Calculated properties

MnO in No. 61 | r2SCAN+U | magnetic moment: 0.00 μB/formula unit
KBiF4 in No. 62 | DFT-r2SCAN | magnetic moment: 0.00 μB/formula unit
Mn2VSbO6 in No. 14 | r2SCAN+U | magnetic moment: 0.00 μB/formula unit
Fe3GaTe2 in P63/mmc | DFT-PBEsol (remark: the magnetic order is undecided) | magnetic moment: 5.72 μB/formula unit
MnCaSe2 in R-3m | DFT (LDA) (remark: not the ground state) | magnetic moment: 4.99 μB/formula unit
Mn2Fe2HfZrSi4 in C222 | r2SCAN+rVV10 (remark: another spin order may be lower) | magnetic moment: 9.56 μB/formula unit
NiS in No. 216 | DFT-PBE | magnetic moment: 0.00 μB/formula unit
Sr2TiRuO6 in No. 123 | vdW-DF-cx (remark: doubtful) | magnetic moment: 0.30 μB/formula unit
Rb6Fe2O5 in No. 8 | DFT-PBEsol | magnetic moment: 0.00 μB/formula unit
LaPdSn in No. 189 | DFT-r2SCAN | magnetic moment: 0.00 μB/formula unit
NaLi3FeH6 in No. 166 | DFT-r2SCAN | magnetic moment: 0.00 μB/formula unit
K2MnO3 in Cmcm | DFT-r2SCAN | magnetic moment: 0.00 μB/formula unit
Ti8Ga5C4 in No. 187 | DFT-r2SCAN | magnetic moment: 0.00 μB/formula unit
Na2PaPuTe4 in No. 10 | r2SCAN+rVV10 | magnetic moment: 7.00 μB/formula unit
InRuCo2C in No. 65 | DFT-PBEsol (remark: another spin order may be lower) | magnetic moment: 0.98 μB/formula unit
vaesite (NiS2) | DFT-r2SCAN | magnetic moment: 0.00 μB/formula unit
Mg8Hg23BeS32 in No. 111 | HSEsol | magnetic moment: 0.00 μB/formula unit
Sc5Si2Te2 in Cmce | DFT-r2SCAN | magnetic moment: 1.96 μB/formula unit
NaLaRu2O6 in No. 123 | DFT-r2SCAN (remark: another spin order may be lower) | magnetic moment: 4.01 μB/formula unit
Os3O8 in Cmmm | r2SCAN+rVV10 (remark: the magnetic order is undecided) | magnetic moment: 0.00 μB/formula unit
SrNi2As4 in No. 70 | DFT-r2SCAN | magnetic moment: 0.00 μB/formula unit
Tm3Al4 in Immm | DFT-r2SCAN (remark: 4f moments left out; the magnetic order is undecided) | magnetic moment: 0.93 μB/formula unit
CaC2 in No. 136 | DFT-r2SCAN | magnetic moment: 0.00 μB/formula unit
GdC2 in I4/mmm | DFT-r2SCAN (remark: not the ground state) | magnetic moment: 7.01 μB/formula unit